First-principles data

## TaCo (Cmcm)
r2SCAN+rVV10 results
conventional cell volume: 330.0 Å³
number of formula units Z: 12
volume per atom: 13.75 Å³

## Y₃Au₂Al₄ (C2/m)
r²SCAN results
conventional cell volume: 382.1 Å³
number of atoms in the cell: 18

## Zn₂Sn (Fm3̄m)
PET-MAD-S 1.6 (machine-learned potential) results
conventional cell volume: 255.5 Å³
number of formula units Z: 4

## CuAu-I-type MnPt
OFR2 results
conventional cell volume (2 atoms): 28.34 Å³

## MgHg₃S₄ (P4̄3m)
GGA-PBEsol results
conventional cell volume: 196.8 Å³
number of formula units Z: 1
volume per atom: 24.60 Å³

## permingeatite (Cu₃SbSe₄)
vdW-DF2 results
conventional cell volume: 414.9 Å³
number of formula units Z: 2
volume per atom: 25.93 Å³

## 1T-NbSe₂
HSE06+D3(BJ) results
conventional cell volume (3 atoms): 59.69 Å³

## KH2I (Pmmn)
GGA-PBEsol results
conventional cell volume (8 atoms): 247.1 Å³

## Pd₃Zn (Pmmn)
r²SCAN results
conventional cell volume (8 atoms): 116.5 Å³
volume per atom: 14.56 Å³

## Ni₂CoIn₂ (P3̄m1)
PET-OMat-S (machine-learned potential) results
conventional cell volume: 80.51 Å³
number of formula units Z: 1

## SrRhCoSnSi (Imm2)
SevenNet-0 (machine-learned potential) results
conventional cell volume: 199.6 Å³
number of formula units Z: 2
volume per atom: 19.96 Å³

## BaMn₂O₄ (P2₁/m)
r2SCAN+rVV10 results
conventional cell volume (Z = 2): 191.0 Å³
volume per atom: 13.64 Å³

## Ca₃Al (Pm3̄m)
r²SCAN results
conventional cell volume (4 atoms): 127.6 Å³

## VMoO₅ (Cm)
GGA-PBEsol results
conventional cell volume (14 atoms): 165.3 Å³

## MgAu₂ (I4/mmm)
r²SCAN results
conventional cell volume (6 atoms): 105.5 Å³

## BiSeBr (R3m)
PET-OMat-S+D3(BJ) (machine-learned potential) results
conventional cell volume (hexagonal axes): 284.3 Å³
number of atoms in the cell: 9

## Ag₂SiSe₃ (P2₁/c)
PET-OMat-S (machine-learned potential) results
conventional cell volume: 603.4 Å³
number of atoms in the cell: 24
volume per atom: 25.14 Å³

## SrInN (P4/nmm)
HSE results
conventional cell volume: 124.9 Å³
number of formula units Z: 2
volume per atom: 20.82 Å³

## Ti3Tc2In (P4/mmm)
r²SCAN results
conventional cell volume: 97.26 Å³
number of atoms in the cell: 6

## SrLuF₅ (Immm)
GGA-PBEsol results
conventional cell volume: 266.0 Å³
number of formula units Z: 2
volume per atom: 19.00 Å³

## FeGaAlRhO₆ (P3m1)
r2SCAN+U results
conventional cell volume (Z = 1): 101.6 Å³
volume per atom: 10.16 Å³

## Fe₃P (I4̄)
PBEsol, at 300 K with vibrations, on the crystal relaxed again in that results
conventional cell volume: 345.3 Å³
number of formula units Z: 8

## BaSrAl₂F₁₀ (C2)
PET-MAD-S 1.6 (machine-learned potential) results
conventional cell volume (28 atoms): 412.1 Å³

## K₂CdSnS₄ (I4̄)
PET-OMAD-S (machine-learned potential) results
conventional cell volume (Z = 2): 452.2 Å³

## Li7Lu2Ir3 (P4/mmm)
GGA-PBEsol results
conventional cell volume (Z = 1): 210.2 Å³
volume per atom: 17.52 Å³

## LaYO₃ (P3m1)
GGA-PBE results
conventional cell volume (Z = 1): 76.11 Å³
volume per atom: 15.22 Å³

## La₄AgPdSn₈ (Cm)
GGA-PBEsol results
conventional cell volume (28 atoms): 745.3 Å³

## zinc-blende CdS (F4̄3m)
MACE-MPA-0 (machine-learned potential) results
conventional cell volume (8 atoms): 210.4 Å³

## Pb₄Hf₂TiSnO₁₂ (I4mm)
LAK results
conventional cell volume: 559.5 Å³
number of atoms in the cell: 40

## LiYSn2 (I4/mmm)
PET-OMat-S (machine-learned potential) results
conventional cell volume: 192.2 Å³
number of atoms in the cell: 8
volume per atom: 24.02 Å³

## Ti₂Ru₂Si (R3m)
r²SCAN results
conventional cell volume (hexagonal axes): 416.4 Å³
number of atoms in the cell: 30
volume per atom: 13.88 Å³

## CsMoTcO7 (Pnnm)
r2SCAN+U+rVV10 results
conventional cell volume: 618.8 Å³
number of formula units Z: 4
volume per atom: 15.47 Å³